Within r²SCAN, Ca₉Sn₃O₂ (P3̄m1) is found to have a volume per atom of 25 Å³ per atom.

Sc3Hf2TaN6 (C2/m) was studied in r²SCAN, where its average QTAIM atomic volume of Sc equals 8.8 Å^3, its average QTAIM atomic volume of Hf equals 10.7 Å^3, its average QTAIM atomic volume of Ta equals 11.5 Å^3 and its average QTAIM atomic volume of N equals 12.6 Å^3.

Within r²SCAN, La₂Pt₃AuGe₄ (P4̄m2) is found to have a principal EFG component V_zz at the La site of 2.04 ×10²¹ V/m², a La quadrupolar asymmetry parameter η_Q of 0.81, an abs(C_Q) for La of 10.1 MHz and a highest La NQR frequency of 2.02 MHz.

Within r²SCAN, SrNiAl₃ (Pnma) is found to have a R(450 nm) of 55 %, a R(550 nm) of 51 %, a R(633 nm) of 53 % and a R(650 nm) of 52 %.

Within revPBE+D3, Ti4Ni2O (Fd-3m) is found to have an E_f of -1.1 eV per atom.

Hf₃Ru₂Pd (P4/mmm) was studied in r²SCAN, where its incompressibility equals 188 GPa.

Within r²SCAN with HSE06 band edges, S on N's site in Ca3BN3 (P4/mmm) (site 1c at 0.5 0.5 0, in the growth that favours it most) is found to have a defect formation energy at the valence band maximum (q = 0) of 1.31 eV.

Within PBEsol on HSE06 bands + SOC, holes in the valence band of tetragonal perovskite lead titanate is found to have a conductivity effective mass at 300 K of 0.58 mₑ, a multivalley density of states effective mass (300 K) of 1.0 mₑ, an effective density of states N_eff at 300 K of 2.6 ×10¹⁹ per cm³, a modelled thermoelectric power at 1 × 10¹⁸ carriers/cm³ and 300 K of 440 uV/K, an optical dielectric constant of 5.60 and a static dielectric constant of 41.9.

Within HSE06, C₁₁H₆Li₂N₆O (Ima2) is found to have a calculated band gap of 4.1 eV.

Mg2Ni3Ge (P63/mmc) was studied in HSE06, where its calculated band gap equals 0.0 eV.

Ag₂CuMgCl₆ (P1) was studied in r²SCAN, where its magnetization M equals 0.0 μ_B/atom.

Antisite Ba on the Y sublattice in double perovskite barium yttrium tantalate (Fm3̄m) was studied in r²SCAN with HSE06 band edges (remark: further charges may be stable; The perfect crystal gains by a distortion that a defect or a carrier set off in another calculation, so it is probably unstable at 0 K, and these numbers are for the undistorted form), where its 0–0 transition energy for electron capture starting from charge state 0 equals 3.85 eV, its E_rel (e⁻ capture at q = 0) equals 1.55 eV, its mean phonon energy E_ph for capture of an electron by the 0 charge state equals 54 meV, its classical barrier for nonradiative electron capture in the 0 charge state equals 0.86 eV, its PL peak position for radiative electron capture by the 0 charge state equals 2.30 eV and its luminescence band width at 300 K for capture of an electron by the defect with charge 0 equals 0.77 eV.

Within LDA, NbSn₂Se₂S₄ (C2/m) ((001) plane strained biaxially by +1.5%, remaining dimensions unchanged) is found to have a density of electronic states g(E) within roughly 0.2 eV on either side of the Fermi level of 0.289 states/eV per atom.

AgScS₂ (R3m) was studied in HSE06+D3, where its calculated band gap equals 2.1 eV.

Within PBEsol+DMFT, TiCrRu₅Ir (Amm2) (P = 16 GPa) is found to have a largest persistent d-electron local moment in the paramagnet of 0.240 μB, a largest equal-time local magnetic moment of any d shell of 2.033 μB and a ratio of the quasiparticle effective mass to the band mass of 1.196.

A Ba-site vacancy in Ba₂VN₃ (Cmce) (at (0, 0.06, 0.15), Wyckoff 8f, defect E_form minimized over allowed chemical potentials) was studied in r²SCAN with HSE06 band edges (remark: further charges may be stable), where its formation energy with the Fermi level at midgap equals 2.14 eV.